Calculated properties

HSE06 with spin-orbit coupling where it matters, averaged at 300 K, over all directions predicts that BeTe2Zn [P-4m2] has a direction-averaged hole mass from HSE06 of 0.43 mₑ.